trigonal Ca3NbFe2S9 (P-3m1, #164), using the Sr3NbFe2S9 cell parameters
functional: PBEsol
magnetic moment: 0.45 Bohr magnetons per atom